Calculated properties

Compound	Symmetry	Functional	Result
ordered Nd2Te0.5Se2.5	I-4	DFT-r2SCAN	unit cell volume (80 atoms) 2226 Å³
Cl2Se2Th	C2/m	MACE-MPA-0+D3(BJ) (machine-learned potential)	unit-cell volume 574.3 Å³; number of atoms in the cell 20